Simulation summary

W₂RuFe₃ in Ama2, orthorhombic; DFT (PBEsol); volume of the conventional unit cell (Z = 4): 299.8 Å³
zinc-blende ZnSe; PET-MAD-S 1.6 (machine-learned potential); volume of the conventional unit cell (Z = 4): 181.9 Å³
AgAuGa₂Te₄ in P1, triclinic; DFT (PBEsol); volume of the conventional unit cell: 222.6 Å³; number of atoms in the cell: 8
ordered Mg₂PdIn₀.₅Ga₀.₅ in P6̄m2, hexagonal; r2SCAN meta-GGA; volume of the conventional unit cell (8 atoms): 151.4 Å³
OsSb2O7 in Cc; r2SCAN+rVV10; volume of the conventional unit cell: 463.2 Å³; number of formula units Z: 4; volume per atom: 11.58 Å³
SrHgS₂ in R3̄m, rhombohedral; r2SCAN meta-GGA; volume of the conventional unit cell (hexagonal axes, 12 atoms): 406.8 Å³; volume per atom: 33.90 Å³
β-Ti₃Au in Pm3̄n, cubic; DFT (PBEsol); volume of the conventional unit cell: 127.8 Å³; number of atoms in the cell: 8
In₂TiF₆ in C2/m, monoclinic; r2SCAN+U; volume of the conventional unit cell: 301.3 Å³; number of formula units Z: 2; volume per atom: 16.74 Å³
ZnPtF6 in R-3; DFT (PBE); volume of the conventional unit cell (hexagonal axes, 24 atoms): 319.9 Å³; volume per atom: 13.33 Å³
AuGaNCl in R3m, rhombohedral; PET-OMAD-S (machine-learned potential); volume of the conventional unit cell (hexagonal axes): 182.8 Å³; number of formula units Z: 3
Ti2MoC2N in Imm2; r2SCAN meta-GGA; volume of the conventional unit cell: 119.9 Å³; number of atoms in the cell: 12
Ba₃NiO₄ in R3̄c, rhombohedral; HSE06 hybrid DFT; volume of the conventional unit cell (hexagonal axes, 48 atoms): 885.6 Å³; volume per atom: 18.45 Å³
Cd4TeS3 in P-43m; r2SCAN+rVV10; volume of the conventional unit cell: 217.8 Å³; number of formula units Z: 1; volume per atom: 27.23 Å³
Ta4Cr in I4/m; r2SCAN meta-GGA; volume of the conventional unit cell (Z = 2): 167.9 Å³; volume per atom: 16.79 Å³
Ag₅Sn in R32, rhombohedral; HSE03; volume of the conventional unit cell (hexagonal axes): 335.7 Å³; number of atoms in the cell: 18; volume per atom: 18.65 Å³
Sr₂ZnGe₂O₇ melilite; r2SCAN meta-GGA; volume of the conventional unit cell (24 atoms): 354.2 Å³; volume per atom: 14.76 Å³
wolfram (W) in Im3̄m, cubic; DFT (PBE); volume of the conventional unit cell: 32.20 Å³; number of atoms in the cell: 2; volume per atom: 16.10 Å³
zinc-blende cadmium(II) selenide; MS2; volume of the conventional unit cell: 227.9 Å³; number of formula units Z: 4
ScAg₂ in I4/mmm, tetragonal; DFT-LDA; volume of the conventional unit cell (Z = 2): 104.0 Å³
Au₂AgSn in Pmmn, orthorhombic; r2SCAN meta-GGA; volume of the conventional unit cell (Z = 2): 152.3 Å³; volume per atom: 19.04 Å³
gallium monosulfide (GaS) in Fm3̄m, cubic; DFT-LDA; volume of the conventional unit cell: 135.3 Å³; number of formula units Z: 4; volume per atom: 16.91 Å³
lithium metathiogermanate (Li₂GeS₃) in Cmc2₁, orthorhombic; MACE-MPA-0+D3(BJ) (machine-learned potential); volume of the conventional unit cell (Z = 4): 473.3 Å³; volume per atom: 19.72 Å³
TiV₅Ga₂ in P4̄m2, tetragonal; r2SCAN meta-GGA; volume of the conventional unit cell: 115.4 Å³; number of atoms in the cell: 8
GaZr₄N₃ in P6₃/mmc, hexagonal; r2SCAN+rVV10; volume of the conventional unit cell (16 atoms): 223.7 Å³
famatinite In₀.₂₅Ga₀.₇₅As; CHGNet 0.3.0 (machine-learned potential); volume of the conventional unit cell: 405.8 Å³; number of atoms in the cell: 16
TaMoSe4 in P-6m2; rev-vdW-DF2; volume of the conventional unit cell (Z = 1): 129.2 Å³
Hf3Zr3N6S2O in Cm; r2SCAN meta-GGA; volume of the conventional unit cell (Z = 2): 405.1 Å³
Ba₂TiSnO₆ in Fm3̄m, cubic; SevenNet-0 (machine-learned potential); volume of the conventional unit cell: 555.0 Å³; number of formula units Z: 4; volume per atom: 13.88 Å³
Zn₄OTe₃ in P4̄3m, cubic; HSE06 hybrid DFT; volume of the conventional unit cell (Z = 1): 189.8 Å³
Ba₃Hf₂S₇ in Cmmm, orthorhombic; r2SCAN+rVV10; volume of the conventional unit cell: 617.5 Å³; number of atoms in the cell: 24
Sr₂InTaO₆ in Fm3̄m, cubic; r2SCAN meta-GGA; volume of the conventional unit cell: 549.0 Å³; number of formula units Z: 4
Mg₂La₂ZnCdIn₂ in P4̄m2, tetragonal; r2SCAN meta-GGA; volume of the conventional unit cell: 202.5 Å³; number of formula units Z: 1; volume per atom: 25.32 Å³